DFT results

Within r2SCAN, Mg2Ga (space group Pnma) is found to have a 4s orbital population per Ga atom (occupied states) of 1.6, a mean energy of the filled gallium 4s states measured from the Fermi level of -6.32 eV, a 4p orbital population per Ga atom (occupied states) of 3.5 and a mean energy of the filled gallium 4p states measured from the Fermi level of -2.49 eV.
hexagonal SrZnSn (space group P6_3/mmc, #194) was studied in r2SCAN, where its strontium phonon band centre equals 96 cm^-1, its zinc phonon band centre equals 128 cm^-1 and its tin phonon band centre equals 108 cm^-1.
Within r2SCAN+rVV10, Ti7VN8 (space group Fm-3m) is found to have a bulk modulus B of 295 GPa.
rhombohedral Bi2Sb2S3 (space group R-3m, #166) was studied in r2SCAN+rVV10, where its per-axis rms displacement of Bi atoms from equilibrium at 298 K equals 0.112 Å, its per-axis rms displacement of Sb atoms from equilibrium at 298 K equals 0.124 Å and its per-axis rms displacement of S atoms from equilibrium at 298 K equals 0.115 Å.
tetragonal Na2UGeO6 (space group P4_2/m, #84) was studied in r2SCAN, where its 4p orbital population per Ge atom (occupied states) equals 1.0, its Ge 4p-band center vs. VBM (occupied states) equals -3.38 eV, its 2p orbital population per O atom (occupied states) equals 4.8 and its O 2p-band center vs. VBM (occupied states) equals -1.91 eV.
Within r2SCAN, monoclinic La3Rh4Ge2 (space group C2/m, #12) is found to have a bulk resistivity times mean free path along the axis where the product is largest of 42.4 ×10⁻¹⁶ Ω m².
Within r2SCAN+U, rhombohedral RbBe2CrF8 (space group R-3, #148) is found to have a m(Cr) of 2.42 μ_B.
Within PET-MAD-S 1.6 (machine-learned potential), monoclinic In5GaAsPSb4 (space group Cm, #8) is found to have an enthalpy of formation of -0.26 eV per atom.
Within r2SCAN+rVV10, Ta2AlC(0001)/ZrMo2O8(001) is found to have a smallest cross-interface atomic separation of 2.00 Å and an interface dipole Δ of -0.05 eV.
orthorhombic Cu2ZnHfS2Te2 (space group Fmm2, #42) (at 4 GPa) was studied in PBEsol, where its lowest Γ-point phonon frequency excluding acoustic modes (imaginary reported as negative) equals -48.64 cm^-1.
triclinic Sc13Cu11B2O26 (space group P1, #1) (close pair) was studied in r2SCAN (remark: doubtful: the cells may differ in a second way, such as a distortion that only some of them made, so their differences needn't come from the stated change), where its E(pair) − E(isolated defects) equals -4.333 eV.
Within r2SCAN, Ni8Al3B (space group P422) is found to have a lowest Γ-point phonon frequency excluding acoustic modes (imaginary reported as negative) of 71.19 cm^-1.
Within r2SCAN, AcIrH4 (space group C2/c) is found to have a convex hull distance ΔE_hull of 0.0 meV per atom, an E_coh per atom of 4.00 eV per atom, a mass density of 9.65 g/cm^3 and a formation energy per atom including spin-orbit coupling of -0.655 eV per atom.
Within PBEsol, tetragonal SnSi11 (space group P-4m2, #115) is found to have a lowest Γ-point phonon frequency excluding acoustic modes (imaginary reported as negative) of 64.29 cm^-1, a lattice thermal conductivity (κ_xx + κ_yy + κ_zz)/3 at room temperature of 37.55 W/m·K, a lattice thermal conductivity perpendicular to the c axis at room temperature of 46.90 W/m·K, a lattice thermal conductivity κ_L along c at room temperature of 18.84 W/m·K and an isotopically pure lattice thermal conductivity κ_pure at room temperature, averaged over x, y and z of 39.95 W/m·K.
Within r2SCAN, hexagonal Ti4ZnC2Bi (space group P-6m2, #187) is found to have an enthalpy of formation of -0.58 eV per atom.
A (001) slab of orthorhombic Ta6W5Al (space group Immm, #71) (20.5 Å film) was studied in LDA, where its work function Φ equals 4.75 eV.